Na4HF3 in Pm-3m, no. 221 was studied in rev-vdW-DF2, where its conventional cell volume (8 atoms) equals 101.2 Å³ and its volume per atom equals 12.65 Å³.